DFT results

orthorhombic As4 Mg1 Ni5 (Pmmn, #59) by r2SCAN+rVV10 → unit cell volume (Z = 2) 281.6 Å³
orthorhombic Ag1 Au2 Co3 Pb2 (Amm2, #38) by PET-OMat-S (machine-learned potential) → conventional cell volume 301.8 Å³, number of atoms in the cell 16